Computed values

| Crystal | Space group | Functional | Remark | Ead of H2O on a metal(loid) cation [eV] | Relative energy of adsorption ΔEad(CO) − ΔEad(H2O) at a surface metal or metalloid ion [eV] |
|---|---|---|---|---|---|
| spinel CdFe2O4(1 0 0) surface | #227 | r²SCAN+U | with the H2O split | -1.21 | 0.74 |